Simulation summary

CoSbO3 in P21/c | r2SCAN+U+rVV10 | density: 6.20 g/cm³ | energy above competing phases: 24 meV/atom
melt-quenched amorphous Al$_{21.8}$Si$_{15.2}$O$_{63}$ | r2SCAN+rVV10 (remark: a learned potential made the glass) | density: 2.71 g/cm³
LiFeGa$_2$ in Fm-3m | DFT-r2SCAN | density: 6.27 g/cm³ | energy above competing phases: 119 meV/atom | cohesive energy: 3.13 eV/atom | states at Fermi level: 0.38 per eV per atom
AgInMnTe$_2$ in I-4m2 | DFT-PBEsol | density: 6.773 g/cm³ | mean distance to the nearest neighbour: 2.912 Å | lattice constant a: 4.203 Å | lattice constant c: 14.79 Å | mean distance from the In site to its 8 nearest neighbours: 3.535 Å